Simulation summary

ScFeRu$_4$Ga$_2$ (space group P4/mmm, #123) by r²SCAN -> magnetization M 0.0 μ_B/atom